Simulation summary

We ran r2SCAN on Mg2CoZn3 (space group R-3m) and found that its conventional cell volume (hexagonal axes, Z = 3) is 266.9 Å³ and its volume per atom is 14.83 Å³.
When AgInGa5 (space group P4/mmm) is calculated with HSE06, the conventional cell volume (7 atoms) is 142.6 Å³ and the volume per atom is 20.37 Å³.
When Hf3VN4 (space group Imm2) is calculated with LDA, the conventional cell volume (Z = 2) is 167.2 Å³.
When Ti2Te5Se (space group Pm) is calculated with HSE06+D3(BJ), the conventional cell volume is 189.1 Å³ and the number of atoms in the cell is 8.
When LaO2 (space group Fm-3m) is calculated with MACE-MPA-0 (machine-learned potential), the conventional cell volume is 195.5 Å³ and the number of atoms in the cell is 12.
We ran PET-OMat-S (machine-learned potential) on BaHfSbBi (space group R3m) and found that its conventional cell volume (hexagonal axes) is 402.3 Å³, its number of atoms in the cell is 12 and its volume per atom is 33.53 Å³.
When Mg3ZnO4 (space group Pm-3m) is calculated with r2SCAN, the conventional cell volume is 75.28 Å³, the number of formula units Z is 1 and the volume per atom is 9.410 Å³.
When AlIn3Sb4 (space group P-43m) is calculated with PBE, the conventional cell volume (8 atoms) is 278.5 Å³ and the volume per atom is 34.82 Å³.
We ran PET-OMAD-S (machine-learned potential) on CdZnO2 (space group Pmc21) and found that its conventional cell volume is 110.5 Å³, its number of formula units Z is 2 and its volume per atom is 13.82 Å³.
We ran r2SCAN+U on MnCrGeF6 (space group Cc) and found that its conventional cell volume is 560.9 Å³ and its number of atoms in the cell is 36.
We ran r2SCAN+U+rVV10 on FeO(NO3) (space group Pna21) and found that its conventional cell volume is 315.8 Å³, its number of atoms in the cell is 24 and its volume per atom is 13.16 Å³.
We ran r2SCAN on LiBa2NS (space group P4/mmm) and found that its conventional cell volume is 120.2 Å³ and its number of atoms in the cell is 5.
When LaCuOSe (space group P4/nmm) is calculated with HSE06, the conventional cell volume is 145.8 Å³ and the number of atoms in the cell is 8.
When CrTaO5 (space group P4/n) is calculated with r2SCAN+U+rVV10, the conventional cell volume (14 atoms) is 176.7 Å³.
We ran PBE on KSbO2S (space group P4mm) and found that its conventional cell volume is 98.44 Å³, its number of formula units Z is 1 and its volume per atom is 19.69 Å³.
When CoPtNi2Cu4 (space group I4mm) is calculated with PBEsol, the conventional cell volume (16 atoms) is 184.2 Å³ and the volume per atom is 11.51 Å³.